First-principles data

According to hybrid DFT (HSE06), a (110)-oriented Ca2SbF surface (space group Cmce) (terminated by Sb over Ca, from the bulk band edges) has a valence band maximum below the vacuum level of 3.69 eV.

At the DFT (r2SCAN) level, a (01-12)-oriented alpha-quartz-type GaAsO4 surface (terminated by O over O, from the bulk band edges) shows a valence band maximum below the vacuum level of 8.71 eV.

According to hybrid DFT (HSE06), a (110)-oriented MgHgSi2As4 surface (space group I-4) (terminated by As over MgSi, from the bulk band edges) has a valence band maximum below the vacuum level of 5.31 eV.

At the hybrid DFT (HSE06) level, a (110)-oriented MgB7 surface (space group Imma) (terminated by half a layer of Mg over 2 B, from the bulk band edges) shows a valence band maximum below the vacuum level of 5.54 eV.

At the hybrid DFT (HSE06) level, the (21-32) surface of SrCa2O3 (space group P-3m1) (ending in SrCa2O3 over SrCa2O3, from the bulk band edges) shows a valence band maximum below the vacuum level of 4.81 eV.

According to DFT (r2SCAN), a (201)-oriented SrNb2O6 surface (space group Pnma) has a valence band maximum below the vacuum level of 6.08 eV.

According to DFT (r2SCAN), a (010)-oriented Cs3SrPtBi surface (space group Pmn2_1) has a valence band maximum below the vacuum level of 2.33 eV.

At the r2SCAN+rVV10 level, a (201)-oriented BiTe2 surface (space group C2/m) (terminated by Te over Te and 2 Te, from the bulk band edges) shows a valence band maximum below the vacuum level of 5.36 eV.

According to r2SCAN+rVV10, a (011)-oriented C5H6O6U surface (space group P2_1/c) (terminated by O over half a layer of O and H, from the bulk band edges) has a valence band maximum below the vacuum level of 7.95 eV.

At the hybrid DFT (HSE06) level, a (011)-oriented K2PdS2 surface (space group Immm) (terminated by K over S, from the bulk band edges) shows a valence band maximum below the vacuum level of 4.09 eV.

At the r2SCAN+rVV10 level, the (100) surface of Ba3TiS5 (space group I4/mcm) (ending in Ba over 2 S, from the bulk band edges) shows a valence band maximum below the vacuum level of 4.45 eV.

At the hybrid DFT (HSE06) level, the (001) surface of PtS (space group P42/mmc) (ending in half a plane of Pt over S, from the bulk band edges) shows a valence band maximum below the vacuum level of 6.48 eV.

At the DFT (r2SCAN) level, a (110)-oriented MgAgAs-type ErPtSb surface (terminated by ErPtSb over ErPtSb, from the bulk band edges) (remark: 4f levels left out) shows a valence band maximum below the vacuum level of 3.79 eV.

At the hybrid DFT (HSE06) level, a (101)-oriented BaAl2O4 surface (space group P2_12_12_1) (terminated by Ba4O4 over O, from the bulk band edges) shows a valence band maximum below the vacuum level of 5.81 eV.

According to DFT (r2SCAN), the (001) surface of CuAl4As3Te2 (space group I-4m2) has a valence band maximum below the vacuum level of 5.53 eV.

At the r2SCAN+U level, a (001)-oriented WMoO6 surface (space group P-1) shows a valence band maximum below the vacuum level of 7.82 eV.